Computed values

Q: What does PET-OMat-S (machine-learned potential) give for CaRu2P2 (I4/mmm)?
A: The cell volume (Z = 2) is 163.3 Å³.

Task: estimate the RPBE result for Pd3Si (Pnma, No. 62).
Answer: conventional cell volume (16 atoms) 243.7 Å³

Task: estimate the r2SCAN meta-GGA result for Ba4Nb2WO12 (R-3m, No. 166).
Answer: unit cell volume (hexagonal axes) 822.5 Å³, number of formula units Z 3 and volume per atom 14.43 Å³

Task: estimate the r2SCAN meta-GGA result for TaTi3P4 (C2, No. 5).
Answer: volume of the unit cell 249.5 Å³, number of formula units Z 2 and volume per atom 15.60 Å³

Task: estimate the r2SCAN meta-GGA result for Ag6PbSnGe6Si2P12 (Cm, No. 8).
Answer: unit-cell volume 1133 Å³, number of atoms in the cell 56 and volume per atom 20.24 Å³

Q: What does EAM (force field) give for PtNi5Al6 (Cmmm)?
A: The volume of the unit cell (24 atoms) is 321.3 Å³ and the volume per atom is 13.39 Å³.

Task: estimate the r2SCANh result for Ca7Cu16CrS16 (C2/m).
Answer: volume of the unit cell (80 atoms) 1358 Å³

Q: What does DFT (PBEsol) give for MnSe (R-3m, No. 166)?
A: The cell volume V (hexagonal axes) is 111.8 Å³ and the number of formula units Z is 3.

Q: What does optB88-vdW give for HgP2 (Pna21, No. 33)?
A: The unit cell volume (12 atoms) is 279.9 Å³ and the volume per atom is 23.33 Å³.

Q: What does r2SCAN+D3(BJ) give for Bi3SbS8 (Cm, No. 8)?
A: The volume of the conventional unit cell is 574.3 Å³ and the number of formula units Z is 2.

Task: estimate the GFN1-xTB (tight binding) result for InAl4PAs4 (Imm2, No. 44).
Answer: volume of the unit cell (20 atoms) 450.2 Å³

Q: What does DFT (PBEsol) give for W3Ni4 (I4/mmm, No. 139)?
A: The cell volume V is 177.5 Å³ and the number of formula units Z is 2.